Ba3Pa2PuAs6 (C2/m) by r2SCAN+rVV10 => V/N 29.9 A^3/atom
sulvanite-type copper tantalum sulfide, Ta vacancy (V_Ta), in the growth that favours it most by r2SCAN with HSE06 band edges => formation energy (charge -2, Fermi level at VBM) 5.47 eV, formation energy (charge -4, Fermi level at VBM) 11.36 eV
MgHg2Se2S (Cmc21) by r2SCAN+rVV10 => Mg–S nearest-neighbor distance 2.44 Å, Hg–S nearest-neighbor distance 2.57 Å, Mg–Se nearest-neighbor distance 2.57 Å
ordered Au2AgZn0.5Cd0.5 (I4/mmm), +3% uniaxial strain along [110] by DFT (r2SCAN) => DOS within ~0.2 eV of EF 0.279 states/eV per atom, E_strain 0.494 meV per atom, σ (uniaxial, tension positive) 0.407 GPa
potassium yttrium pyrophosphate (P21/c) by DFT (r2SCAN) => elastic modulus c46 -3.9 GPa
I4/mmm TiAl3(112) on P6/mmm HfB2(11-20) by r2SCAN+rVV10 => work of separation 3.88 J/m^2, shortest interfacial contact distance 2.25 Å, contact potential difference Φ(TiAl3) − Φ(HfB2) -0.328 eV
LiH3NI (P21), neutral H vacancy (V_H) (site 1 of 3), 24-atom cell by r2SCAN+D3(BJ) => mean outward displacement of first-shell atoms from the defect site 0.016 Å, largest displacement of a host atom 1.035 Å
AsTe (Fm-3m) by a learned potential, quasi-harmonic to first order, on a structure that the potential relaxed and DFT didn't => average linear thermal expansion coefficient at 300 K (machine-learning potential) 21.6 ppm/K, average Grüneisen parameter at 300 K from a machine-learning potential 2.80, (∂P/∂T)_V at 300 K from a machine-learned interatomic potential 4.54 MPa/K, axial thermal expansivity along a at T = 300 K using a machine-learned force field 21.6 ppm/K, b-axis CTE at 300 K (ML potential) 21.6 ppm/K, linear thermal expansion coefficient αc at 300 K calculated with a machine learning interatomic potential 21.6 ppm/K